Computed values

[r2SCAN+rVV10] AlZrMoS5 [R3m]: conventional cell volume (hexagonal axes) = 3775 Å³, number of formula units Z = 24, volume per atom = 19.66 Å³
[PBEsol] Cd2Pb4Sn6Te10SeS [P1]: conventional cell volume = 720.5 Å³, number of formula units Z = 1